compound & theory & remark & result \\
\hline
cubic Li2Te (111) on cubic CdS (110) & r2SCAN+rVV10 & - & work of separation 0.502 J/m²; shortest distance across 2.34 Å; interface dipole -1.25 eV \\
cubic Cu3Au (100) on cubic MgIn2S4 (100) & r2SCAN+rVV10 & this method failed a lab check: work of separation & work of separation 1.63 J/m² \\